Mn2VO6 in P42/mnm by r²SCAN+U => vibrational free energy (50 K) 78 meV/atom, vibrational free energy (100 K) 78 meV/atom, vibrational free energy (200 K) 73 meV/atom, vibrational free energy (298 K) 62 meV/atom, vibrational free energy (600 K) -6 meV/atom, vibrational free energy (1000 K) -150 meV/atom
clinopyroxene magnesium metagermanate in No. 15 by r2SCAN meta-GGA => vibrational free energy (50 K) 78 meV/atom, vibrational free energy (100 K) 77 meV/atom, vibrational free energy (200 K) 71 meV/atom, vibrational free energy (298 K) 58 meV/atom, vibrational free energy (600 K) -15 meV/atom, vibrational free energy (1000 K) -165 meV/atom
MoAl2O6 in No. 136 by r2SCAN meta-GGA => vibrational free energy (50 K) 83 meV/atom, vibrational free energy (100 K) 82 meV/atom, vibrational free energy (200 K) 78 meV/atom, vibrational free energy (298 K) 67 meV/atom, vibrational free energy (600 K) 1 meV/atom, vibrational free energy (1000 K) -139 meV/atom
FeLa2GeO6 in No. 2 by r²SCAN+U => vibrational free energy (50 K) 58 meV/atom, vibrational free energy (100 K) 56 meV/atom, vibrational free energy (200 K) 45 meV/atom, vibrational free energy (298 K) 26 meV/atom, vibrational free energy (600 K) -70 meV/atom, vibrational free energy (1000 K) -253 meV/atom
AgAlSeS in I212121 by r2SCAN meta-GGA => vibrational free energy (50 K) 36 meV/atom, vibrational free energy (100 K) 30 meV/atom, vibrational free energy (200 K) 9 meV/atom, vibrational free energy (298 K) -22 meV/atom, vibrational free energy (600 K) -159 meV/atom, vibrational free energy (1000 K) -399 meV/atom
FeCH3PO3·H2O in P21 by r²SCAN+rVV10 => vibrational free energy (50 K) 177 meV/atom, vibrational free energy (100 K) 176 meV/atom, vibrational free energy (200 K) 169 meV/atom, vibrational free energy (298 K) 158 meV/atom, vibrational free energy (600 K) 96 meV/atom, vibrational free energy (1000 K) -27 meV/atom
IrCoAgF6 in No. 163 by r²SCAN+U => vibrational free energy (50 K) 48 meV/atom, vibrational free energy (100 K) 44 meV/atom, vibrational free energy (200 K) 29 meV/atom, vibrational free energy (298 K) 5 meV/atom, vibrational free energy (600 K) -109 meV/atom, vibrational free energy (1000 K) -317 meV/atom
As2Se2S in No. 12 by r²SCAN+rVV10 => vibrational free energy (50 K) 27 meV/atom, vibrational free energy (100 K) 22 meV/atom, vibrational free energy (298 K) -35 meV/atom, vibrational free energy (600 K) -182 meV/atom, vibrational free energy (1000 K) -437 meV/atom